First-principles data

| Formula | Symmetry | Functional | Result |
|---|---|---|---|
| Be2(BO3)F | R-3c | r²SCAN | Be-projected mean phonon frequency 700 cm-1; B-projected mean phonon frequency 940 cm-1; O-projected mean phonon frequency 584 cm-1; F-projected mean phonon frequency 306 cm-1 |
| Ba3Fe2SnO9 | P-3m1 | r2SCAN+U | Ba-projected mean phonon frequency 119 cm-1; Fe-projected mean phonon frequency 240 cm-1; Sn-projected mean phonon frequency 205 cm-1; O-projected mean phonon frequency 331 cm-1 |
| Ca(BF4)3 | P6_3/m, No. 176 | r²SCAN | Ca-projected mean phonon frequency 174 cm-1; B-projected mean phonon frequency 761 cm-1; F-projected mean phonon frequency 330 cm-1 |
| molybdenite (MoS2) | P6_3/mmc, No. 194 | r2SCAN+rVV10 | Mo-projected mean phonon frequency 245 cm-1; S-projected mean phonon frequency 321 cm-1 |
| Sr6ScCr(BO3)6 | R-3, No. 148 | r2SCAN+U | Sr-projected mean phonon frequency 140 cm-1; Sc-projected mean phonon frequency 274 cm-1; Cr-projected mean phonon frequency 328 cm-1; B-projected mean phonon frequency 897 cm-1; O-projected mean phonon frequency 478 cm-1 |
| Cr2Se3S | P3m1 | r2SCAN+rVV10 | Cr-projected mean phonon frequency 254 cm-1; Se-projected mean phonon frequency 159 cm-1; S-projected mean phonon frequency 266 cm-1 |
| Ca2MgPtO6 | P2_1/c, No. 14 | r²SCAN | Ca-projected mean phonon frequency 198 cm-1; Mg-projected mean phonon frequency 321 cm-1; Pt-projected mean phonon frequency 202 cm-1; O-projected mean phonon frequency 412 cm-1 |
| Cu4CrSe4 | I-42m, No. 121 | r²SCAN | Cu-projected mean phonon frequency 125 cm-1; Cr-projected mean phonon frequency 206 cm-1; Se-projected mean phonon frequency 151 cm-1 |
| Sr2CaBi2 | P-3m1, No. 164 | r2SCAN+rVV10 | Sr-projected mean phonon frequency 104 cm-1; Ca-projected mean phonon frequency 120 cm-1; Bi-projected mean phonon frequency 68 cm-1 |
| La4N2Te2S | C2/m, No. 12 | r2SCAN+rVV10 | La-projected mean phonon frequency 120 cm-1; N-projected mean phonon frequency 405 cm-1; Te-projected mean phonon frequency 89 cm-1; S-projected mean phonon frequency 216 cm-1 |
| NiPtHfO6 | P4_2nm, No. 102 | r2SCAN+U | Ni-projected mean phonon frequency 230 cm-1; Pt-projected mean phonon frequency 203 cm-1; Hf-projected mean phonon frequency 126 cm-1; O-projected mean phonon frequency 446 cm-1 |
| monoclinic LaTaO4 | - | r²SCAN | La-projected mean phonon frequency 132 cm-1; Ta-projected mean phonon frequency 176 cm-1; O-projected mean phonon frequency 422 cm-1 |
| Ti3Pt4Bi2Sb2 | I-42m, No. 121 | r²SCAN | Ti-projected mean phonon frequency 230 cm-1; Pt-projected mean phonon frequency 118 cm-1; Bi-projected mean phonon frequency 105 cm-1; Sb-projected mean phonon frequency 154 cm-1 |
| Mg3MoO6 | R-3, No. 148 | r²SCAN | Mg-projected mean phonon frequency 303 cm-1; Mo-projected mean phonon frequency 258 cm-1; O-projected mean phonon frequency 442 cm-1 |
| Ag2HgSiSe2S2 | C2, No. 5 | r²SCAN | Ag-projected mean phonon frequency 68 cm-1; Hg-projected mean phonon frequency 53 cm-1; Si-projected mean phonon frequency 360 cm-1; Se-projected mean phonon frequency 148 cm-1; S-projected mean phonon frequency 252 cm-1 |
| C12H10Li2O6 | C2/c, No. 15 | r2SCAN+rVV10 | Li-projected mean phonon frequency 412 cm-1; H-projected mean phonon frequency 1665 cm-1; C-projected mean phonon frequency 889 cm-1; O-projected mean phonon frequency 451 cm-1 |